Simulation summary

With DFT-HSE06, we obtain for a neutral vacant Ge site in La2Fe2GeSi in P4mm, no. 99 (vs. pure elements, 24 atoms/cell) (remark: doubtful: it includes the strain energy of another functional's geometry) a formation energy E_f of 3.9 eV.
With DFT-PBEsol, we obtain for a neutral vacant O site (site 2 of 3) in Sr3CaFe4O12 in P4/mmm, no. 123 (vs. pure elements, 40 atoms/cell) a formation energy E_f of 2.1 eV.
Calculations on neutral antisite Nb on the W sublattice in ordered NbW0.5Mo1.5 in Cmmm, no. 65 (vs. pure elements, 36 atoms/cell) with DFT-PBEsol yield a formation energy E_f of -0.2 eV.
With DFT-r2SCAN, we obtain for the neutral Zn self-interstitial in ordered ZnS0.75Te0.25 in Amm2, no. 38 (vs. pure elements, 32 atoms/cell) a formation energy E_f of 2.6 eV.